DFT results

With r2SCAN, we obtain for the (211) surface plane of CCo₃Sc (Pm3̄m) a surface energy of 2.50 J/m².
With r2SCAN, we obtain for the (111) surface plane of Al₂CuFe (Fm3̄m) a surface energy of 1.85 J/m².
Calculations on the (101̄0) surface plane of BaInRh₂ (P6₃/mmc) (8.0 Å film) with PET-OMat-S (machine-learned potential) yield a surface energy of 1.14 J/m².
Calculations on the (011̄8) surface plane of CHf₃O (R3m) with r2SCAN yield a surface energy of 1.90 J/m².
Calculations on the (110) surface of CdBeSe2 (I-42d) with r2SCAN yield a surface energy of 0.43 J/m².
Calculations on the (120) surface plane of wurtzite-stannite Cu₂HgS₄Si with r2SCAN yield a surface energy of 0.25 J/m².
With r2SCAN, we obtain for the (011̄2) surface plane of AuCl₆Ge₂Li (R3̄) a surface energy of 0.04 J/m².
Calculations on the (110) surface plane of ordered Zr₀.₂Ti₀.₈Fe (P4/mmm) (4.2 Å film) with r2SCAN (remark: doubtful) yield a surface energy of 2.04 J/m².
Calculations on the (101) surface plane of BaPbRh (Pnma) with r²SCAN+rVV10 yield a surface energy of 0.67 J/m².
With r²SCAN+rVV10, we obtain for the (310) surface plane of Ta₅W (C2/m) a surface energy of 3.03 J/m².
Calculations on the (310) surface of Li3SrTa4O12 (Im-3) with r²SCAN+rVV10 yield a surface energy of 1.49 J/m².
Calculations on the (101) surface of AgCd2AlS4 (I-42m) with r2SCAN yield a surface energy of 0.50 J/m².
With r2SCAN, we obtain for the (110) surface of MgZr2O5 (Cmcm) (ending in 2 O over O) a surface energy of 0.96 J/m².
With r2SCAN, we obtain for the (10-11) surface of Mg7Ga4 (P-6m2) a surface energy of 0.73 J/m².
With r²SCAN+rVV10, we obtain for the (11̄0) surface plane of (C₄H₄N₂)(C₂I₂) (P1̄) a surface energy of 0.11 J/m².
With r2SCAN, we obtain for the (110) surface plane of AlGaPt (F4̄3m) a surface energy of 1.32 J/m².
With r2SCAN, we obtain for the (113) surface of HfSn2O6 (Pmmm) a surface energy of 1.68 J/m².
Calculations on the (101̄1) surface plane of CoPd₃S (R3̄c) with r2SCAN yield a surface energy of 1.09 J/m².
With r²SCAN+rVV10, we obtain for the (010) surface plane of BrI₂La (Cmc2₁) a surface energy of 0.11 J/m².
Calculations on the (104̄) surface plane of As₂Mn₃O₈ (P2₁/c) (outermost layer a half-occupied layer of O, subsurface a half-occupied layer of O and O) with r²SCAN+U yield a surface energy of 0.54 J/m².
Calculations on the (111) surface of Os4ZnAl6Si (C2) with r2SCAN (remark: may be polar) yield a surface energy of 2.19 J/m².
With r²SCAN+rVV10, we obtain for the (100) surface plane of C₁₂H₁₄O₁₆Zn₃ (P1̄) (outermost layer ZnO, subsurface H) a surface energy of 0.49 J/m².
With LDA, we obtain for the (213̄0) surface plane of Si₂Y (P6/mmm) a surface energy of 0.87 J/m².
With r2SCAN, we obtain for the (110) surface plane of AgAlCd₂Te₄ (I4̄2m) a surface energy of 0.30 J/m².
Calculations on the (112̄0) surface plane of MgS₂Sc (R3̄m) (9.0 Å film) with WC (remark: doubtful: it includes the strain energy of another functional's geometry) yield a surface energy of 1.12 J/m².
Calculations on the (112̄0) surface plane of CrISe (P3m1) with r²SCAN+rVV10 yield a surface energy of 0.68 J/m².
With r2SCAN, we obtain for the (100) surface plane of La₃N₄Th (Pm3̄m) a surface energy of 0.68 J/m².
Calculations on the (11-1) surface of Cd2Si2AsP3 (C2) with r2SCAN yield a surface energy of 0.76 J/m².
Calculations on the (100) surface plane of O₁₆Sn₇V (Immm) with r2SCAN yield a surface energy of 1.18 J/m².
With r2SCAN, we obtain for the (011̄5) surface plane of Mg₂Ni₈PdPr (R3̄m) a surface energy of 1.70 J/m².
With r²SCAN+rVV10, we obtain for the (101̄) surface plane of Ag₂Se₂Te (C2/m) a surface energy of 0.37 J/m².
With r²SCAN+rVV10, we obtain for the (010) surface of HfZr3S6 (C2/m) a surface energy of 0.93 J/m².